Simulation summary

According to r2SCAN meta-GGA, MgZnO2 (R-3m) has a highest LO frequency of the IR-active modes of 657 cm-1.

At the r2SCAN meta-GGA level, FeNiAs (Pm) shows an average Bader volume per Fe atom of 11.0 Å3, an average Bader volume per Ni atom of 11.2 Å3 and an average Bader volume per As atom of 16.3 Å3.

According to r2SCAN meta-GGA, Sr2FeH6 (Fm-3m) has an electric field gradient (EFG) V_zz at strontium nuclei of 0.00 ×10²¹ V/m², an electric field gradient (EFG) V_zz at iron nuclei of 0.00 ×10²¹ V/m², an electric field gradient (EFG) V_zz at hydrogen nuclei of 0.78 ×10²¹ V/m², a quadrupole asymmetry parameter for hydrogen of 0.00, an abs(C_Q) for H of 0.054 MHz and a frequency of the uppermost H NQR line of 0.040 MHz.

At the r2SCAN meta-GGA level, Y12Co6Ge (Im-3) shows a plasma energy of 1.00 eV, an rms electron group velocity at E_F of 1.38 ×10⁵ m/s, a ρλ of 77.2 ×10⁻¹⁶ Ω m² and a transport spin polarization P_t of 38 %.

At the r2SCAN meta-GGA level, KInSiF6 (P312) shows an electron occupation of the 3p subshell per potassium atom of 6.0, an occupied K 3p band centre relative to the VBM of -11.16 eV, an electron occupation of the 5s subshell per indium atom of 1.9, an occupied In 5s band centre relative to the VBM of -0.66 eV, an electron occupation of the 5p subshell per indium atom of 0.3 and an occupied In 5p band centre relative to the VBM of -4.02 eV.

According to r2SCAN+DMFT at 600 K with a fixed double counting, NiPdO3 (Cmmm) (double counting: fixed, bands: r2scan, kelvin: 600) has a proportion of states on the magnetic ions at the poorer edge of the DMFT band gap, defined as 0 if the gap is absent or set by a broad band of 0.00 %.

According to r2SCAN meta-GGA, KO2 (potassium superoxide) (P2_1/c) has a modulus of hydrostatic compression of 26.8 GPa.

According to r2SCAN with HSE06 band edges, Ba on K's site in KCu4AsS4 (P21) (remark: further charges may be stable) has a 300 K emission peak width (FWHM) for capture of a VBM hole by the -1 charge state of 0.30 eV.